Crystal & Space group & Method & Fractional change in magnetic moment per fractional change in volume & Hydrostatic bulk modulus [GPa] \\
\hline
MnPd6In & I4mm & r²SCAN & 0.22 & 161 \\